compound & symmetry & method & result \\
\hline
TiMoN & I4$_1$md & SevenNet-l3i5 (machine-learned potential) & volume of the unit cell 146.9 Å³; number of formula units Z 4; volume per atom 12.24 Å³ \\
IrRhCu$_2$ & P4mm & r2SCAN & unit cell volume 51.34 Å³; number of atoms in the cell 4 \\
FePO$_4$ & Cc & r2SCAN+U & unit cell volume 345.8 Å³; number of formula units Z 4; volume per atom 14.41 Å³ \\
Ge$_2$C$_3$ & Imma & r2SCAN+D3(BJ)-ATM & unit cell volume 247.0 Å³; number of formula units Z 4 \\
SnSiTe3 & P-31m & r2SCAN+rVV10+SOC & unit cell volume 314.5 Å³; number of atoms in the cell 10; volume per atom 31.45 Å³ \\
MgZn$_4$Te$_5$ & I$\bar{4}$ & PBEsol & cell volume V 579.0 Å³; number of formula units Z 2; volume per atom 28.95 Å³ \\
AuCu3-type LaPd$_3$ & - & optB86b-vdW & volume of the conventional unit cell (4 atoms) 73.44 Å³; volume per atom 18.36 Å³ \\
BaAu$_2$In & R$\bar{3}$m & HSE06 & cell volume (hexagonal axes, 12 atoms) 338.8 Å³; volume per atom 28.24 Å³ \\
MgBeS$_2$ & I$\bar{4}$2d & r2SCAN & volume of the conventional unit cell (16 atoms) 290.4 Å³; volume per atom 18.15 Å³ \\
CdI2-type SiS$_2$ & - & r2SCAN+rVV10 & volume of the conventional unit cell (Z = 1) 54.93 Å³ \\
Cu$_2$In$_3$Au$_2$ & C2/m & r2SCAN & unit cell volume 258.2 Å³; number of formula units Z 2 \\
HfMo & Pm$\bar{3}$m & r2SCAN+rVV10 & unit-cell volume (2 atoms) 35.90 Å³; volume per atom 17.95 Å³ \\